* Ba2SnBi2 [Cmc21]: r²SCAN+rVV10 Sn-site Vzz -13.5 ×10²¹ V/m², electric field gradient asymmetry η at the tin nucleus 0.04
* Ba2AuInTe5 [Cmc21]: r²SCAN+rVV10 DOS(EF) 0.19 per eV per atom
* Sr₂Ag₂Sn [C2/c]: r2SCAN density of states at the Fermi level with spin-orbit coupling 0.16 per eV per atom
* V₆IrPt [Pm3̄]: r2SCAN imaginary part of the interband dielectric function at 0.5 eV 95, imaginary part of the interband dielectric function at 0.75 eV 78, imaginary part of the interband dielectric function at 1 eV 51, imaginary part of the interband dielectric function at 1.25 eV 51, imaginary part of the interband dielectric function at 1.5 eV 54, imaginary part of the interband dielectric function at 2 eV 40
* SrHg₂In₂ [I4/mmm], on the lattice of SrHg2Al2: PBEsol (remark: without LO-TO splitting) top zone-centre optical mode 178 1/cm
* Y₆Co₂Ir [C2/m]: r2SCAN electron count per formula unit in the interstitial region 0.32
* monoclinic barium bismuth oxide [C2/m], CB electrons: HSE06 + SOC S at carrier concentration 1e+18 cm⁻³ and T = 900 K -177 μV K⁻¹, S at carrier concentration 1e+19 cm⁻³ and T = 900 K -311 μV K⁻¹, S at carrier concentration 1e+20 cm⁻³ and T = 900 K -181 μV K⁻¹
* CaAgAu₂ [Pmmn]: r2SCAN bare Drude plasma energy 5.66 eV, lowest principal unscreened plasma frequency 5.23 eV, position of the lowest plasmon resonance 10.11 eV, negative of the ratio of the real to the imaginary part of the permittivity at 633 nm 1.5, solar absorptivity of the opaque material 26 %, VLT (10 nm film) 38 %
* Y5Mo2O12 [Pmn21]: r²SCAN+U incompressibility 161 GPa
* TiCo₃Al₅ [Imm2]: WC (remark: doubtful: it includes the strain energy of another functional's geometry) ΔEf -0.26 eV/atom
* KSrNbSe₄ [P2₁/m]: r²SCAN+rVV10 ΔEf -1.46 eV/atom
* TlFeBr₄ [I4₁/amd]: r²SCAN+U+rVV10 electron mass m* in the basal (ab) plane 4.4 m_0, electron effective mass along c 26 m_0
* CsAlBP₂O₈(OH) [P2₁/c]: r2SCAN energy above the ground-state hull 0.0 meV per atom, cohesive energy per atom 5.56 eV/atom, density ρ 3.37 g/cm3
* ScGa6 [P4/nbm]: r2SCAN R(450 nm) 68 %, R(550 nm) 65 %, R(633 nm) 67 %, R(650 nm) 67 %
* Zn₅AgSi [P4/mmm]: PET-OMat-S (machine-learned potential) isotropic shear modulus μ (Hill approximation) 21.03 GPa, modulus of elasticity (Hill average) 57.56 GPa, C11 116.9 GPa, C12 41.53 GPa, C13 62.42 GPa, C33 92.00 GPa
* SrRhSi [P4/nmm]: r²SCAN+rVV10 elastic stiffness constant C11 141 GPa, elastic stiffness constant C12 52.0 GPa, elastic stiffness constant C13 19.7 GPa, elastic stiffness constant C33 31.1 GPa, elastic stiffness constant C44 23.3 GPa, elastic stiffness constant C66 77.2 GPa
* LiCuHfBr₆ [R3], +0.75% shear strain between [1-100] and [0001]: PET-OMat-S+D3(BJ) (machine-learned potential) frequency of the lowest Γ-point optical mode (negative values denote imaginary frequencies) 46.97 1/cm
* LuCuAl [P6̄2m]: r2SCAN (remark: metallic, and in good metals electrons carry most of the heat) ratio of bulk to shear moduli (K/G) 2.02, longitudinal sound velocity vL 4.44 km/s, vt 2.43 km/s, mean sound velocity vm 2.70 km/s, characteristic Debye temperature Θ 308 K, κ_min 0.76 W/mK
* Sc₂SbS [Pnma]: r2SCAN elastic stiffness constant C44 55.4 GPa, elastic stiffness constant C55 73.3 GPa, elastic stiffness constant C66 56.0 GPa
* Tl₃Cd₂PaSe₆ [C2/m]: r²SCAN+rVV10 nearest-neighbour Pa–Se distance 2.79 Å, nearest-neighbour Cd–Se distance 2.83 Å, nearest-neighbour Tl–Se distance 3.23 Å
* MgCu4 [I4/m]: r2SCAN Cu quadrupolar coupling constant CQ (absolute value) 6.71 MHz, highest Cu NQR frequency 3.85 MHz
* Co3AsO8 [C2/m], (20-1) surface, ending in half a plane of Co over 4 O: r²SCAN+U local magnetic moment of the topmost Co atoms 0.00 Bohr magnetons
* Hf₄AlC₂O [P6̄m2]: r2SCAN incompressibility 174 GPa
* SrLa5F17 [P1]: r2SCAN (remark: signs depend on the cell's orientation) second-order NLO tensor element d22 0.01 pm/V, second-order NLO tensor element d14 0.01 pm/V, second-order NLO tensor element d11 0.01 pm/V, second-order NLO tensor element d16 0.00 pm/V